Computed values

With LDA, we obtain for cubic NiSe2 a unit cell volume of 192.6 Å³ and a number of formula units Z of 4.
With GGA-PBE, we obtain for BiSb3SeTe5 in #8 a unit cell volume (Z = 2) of 688.2 Å³.
With r²SCAN, we obtain for In2AlN3 in #12 a unit cell volume of 272.5 Å³ and a number of formula units Z of 4.
Calculations on MgCdSe2 in #11 with PET-MAD-S 1.6 (machine-learned potential) yield a unit cell volume of 197.4 Å³ and a number of formula units Z of 2.
Calculations on Cu2GaS3 in #9 with HSE yield a unit cell volume (24 atoms) of 446.6 Å³.
With r²SCANh, we obtain for ZnAlAsTe in #8 a unit cell volume of 610.1 Å³ and a number of atoms in the cell of 24.
With mBEEF, we obtain for ordered ZrTe0.5Se0.5 in #26 a unit cell volume (8 atoms) of 180.5 Å³.
Calculations on Pb2SiGeO6 in #225 with vdW-DF3-opt2 yield a unit cell volume of 436.9 Å³ and a number of atoms in the cell of 40.